{"formula": "sulvanite Cu3VS4", "sg": "P-43m", "experimental value": "density = 4 g/cm³ (sulvanite, specific gravity)", "xc": "r2SCAN", "elastic shear modulus [GPa]": 27.9, "Young's modulus E [GPa]": 69.9, "Poisson coefficient": 0.25, "calculated density [g/cc]": 3.95, "B [GPa]": 46.7, "universal anisotropy": 0.47}
{"formula": "scheelite-type silver pertechnetate", "xc": "r2SCAN", "elastic shear modulus [GPa]": 14, "Young's modulus E [GPa]": 37}
{"formula": "GaAl2B28", "sg": "P1", "xc": "r2SCAN", "elastic shear modulus [GPa]": 169, "Young's modulus E [GPa]": 389, "Poisson coefficient": 0.15, "calculated density [g/cc]": 2.90, "B [GPa]": 182, "universal anisotropy": 0.48}
{"formula": "Pd3Pt2Zn3", "sg": "Immm", "xc": "r2SCAN", "elastic shear modulus [GPa]": 46.6, "Young's modulus E [GPa]": 129, "Poisson coefficient": 0.38, "calculated density [g/cc]": 13, "B [GPa]": 179, "universal anisotropy": 3.2}